First-principles data

## Mg3Al13 in Amm2
r²SCAN results
3p orbital population per Al atom (occupied states): 2.2
mean energy of the filled aluminum 3p states measured from the Fermi level: -4.04 eV